First-principles data

compound, symmetry, theory, remark, result
trigonal RbAgSiH6, P312, SevenNet-0+D3(BJ) (machine-learned potential), -, volume of the conventional unit cell 111.3 Å³; number of formula units Z 1; volume per atom 12.37 Å³
hexagonal CoNiP, P-62m, GGA-PBEsol, -, volume of the conventional unit cell 93.85 Å³; number of formula units Z 3
orthorhombic Ge2SnSiO8, Pmmm, PBE+D3, -, volume of the conventional unit cell 120.6 Å³; number of formula units Z 1
hexagonal UPtAs (uranium platinum arsenide), P63/mmc, r²SCAN, -, volume of the conventional unit cell 251.8 Å³; number of formula units Z 4
monoclinic Cu2HfO3 (copper hafnium oxide), C2, r²SCAN, -, volume of the conventional unit cell (144 atoms) 1727 Å³
tetragonal AuCuSb (gold copper antimonide), P4/nmm, GGA-PBEsol, -, volume of the conventional unit cell 110.8 Å³; number of atoms in the cell 6
Ba2FePtO6, Fm-3m, r²SCAN, -, volume of the conventional unit cell 521.7 Å³; number of atoms in the cell 40
orthorhombic CsLuCdSe3 (cesium lutetium cadmium selenide), Cmcm, MACE-MPA-0 (machine-learned potential), -, volume of the conventional unit cell (Z = 4) 768.6 Å³
monoclinic Mn2V3F10 (manganese vanadium fluoride), C2/m, r²SCAN+U, -, volume of the conventional unit cell 384.3 Å³; number of atoms in the cell 30; volume per atom 12.81 Å³
monoclinic beryllium diphosphide, C2/c, r²SCAN, -, volume of the conventional unit cell (Z = 16) 758.1 Å³
rhombohedral In3GaAlN5 (indium gallium aluminum nitride), R3m, r²SCAN, -, volume of the conventional unit cell (hexagonal axes) 410.5 Å³; number of formula units Z 3
In3GaTe4, I-42m, PET-MAD-S 1.6 (machine-learned potential), -, volume of the conventional unit cell 511.5 Å³; number of formula units Z 2
tetragonal NaMnF4 (sodium manganese fluoride), I-42m, r²SCAN+U+rVV10, -, volume of the conventional unit cell (Z = 4) 289.0 Å³
Sc2FeRu3C2P2, Cm, PET-MAD-S 1.6 (machine-learned potential), -, volume of the conventional unit cell 264.8 Å³; number of formula units Z 2
FrLiHgS2, I-4m2, GGA-PBEsol, -, volume of the conventional unit cell 254.9 Å³; number of formula units Z 2
trigonal Cs6OSe2, P-3m1, mBEEF, -, volume of the conventional unit cell (9 atoms) 366.2 Å³
TiMo3Fe8, P3m1, LDA, -, volume of the conventional unit cell 136.3 Å³; number of formula units Z 1; volume per atom 11.36 Å³
orthorhombic PdGe3O8, Cmmm, HSE06, -, volume of the conventional unit cell (Z = 2) 229.2 Å³
cubic La-Co-Pd compound La12Co6Pd, Im-3, r²SCAN, -, volume of the conventional unit cell 1026 Å³; number of formula units Z 2
ZrTi3Si4, Cm, GGA-PBEsol, doubtful: it relaxed to a cell whose proportions differ from the given one's by over 8%, volume of the conventional unit cell 244.4 Å³; number of formula units Z 2
YZnPS, P3m1, r²SCAN, -, volume of the conventional unit cell (Z = 1) 86.00 Å³
tetragonal Ti2MoSb (titanium molybdenum antimonide), P4/mmm, LDA, -, volume of the conventional unit cell 65.76 Å³; number of atoms in the cell 4
monoclinic Na2Sb2S3Te, Cm, GGA-PBE, -, volume of the conventional unit cell (16 atoms) 419.7 Å³; volume per atom 26.23 Å³
trigonal La3As2S, P-3m1, MACE-MPA-0 (machine-learned potential), -, volume of the conventional unit cell 169.0 Å³; number of formula units Z 1
CrB-type NbB, Cmcm, GGA-PBEsol, -, volume of the conventional unit cell 89.77 Å³; number of atoms in the cell 8
trigonal Cs6OTe2, P-3m1, r²SCAN, -, volume of the conventional unit cell 387.2 Å³; number of formula units Z 1; volume per atom 43.02 Å³
orthorhombic Ti3ZnN (titanium zinc nitride), Cmcm, r²SCAN, -, volume of the conventional unit cell (20 atoms) 270.2 Å³
Ga3Te2Se, Cmcm, r²SCAN+rVV10, -, volume of the conventional unit cell (Z = 8) 1363 Å³; volume per atom 28.40 Å³
orthorhombic Ta2WSi6 (tantalum tungsten silicide), C222, MACE-MPA-0 (machine-learned potential), -, volume of the conventional unit cell (Z = 2) 253.1 Å³
BaSrMg4In2Ga2, Amm2, HSE06, -, volume of the conventional unit cell 544.3 Å³; number of formula units Z 2
Na2InGaSe4, I-4, HSE06, -, volume of the conventional unit cell 461.0 Å³; number of atoms in the cell 16
orthorhombic Y7Ni2Te2 (yttrium nickel telluride), Imm2, HISS, -, volume of the conventional unit cell 587.8 Å³; number of atoms in the cell 22